Compound & Symmetry & Functional & Result \\
\hline
hexagonal SiSn & P$\bar{6}$m2 & PET-OMAD-S (machine-learned potential) & volume of the conventional unit cell (4 atoms) 107.4 Å³ \\
Zn2La & Fd-3m & GGA-PBEsol & volume of the conventional unit cell 483.0 Å³; number of formula units Z 8 \\
cubic LiZrRhGe & F$\bar{4}$3m & PET-OMAD-S (machine-learned potential) & volume of the conventional unit cell (16 atoms) 237.4 Å³ \\
Ni2InSbO6 & R3 & r2SCAN+U & volume of the conventional unit cell (hexagonal axes) 334.5 Å³; number of atoms in the cell 30 \\